{"compound": "cubic O3Y2", "system": "Si-Ca pair (Si(Y)–Ca(Y))", "method": "DFT-r2SCAN", "metastable (-/0) defect level above the top of the valence band [eV]": 4.36, "metastable (2-/-) defect level above the top of the valence band [eV]": 4.15}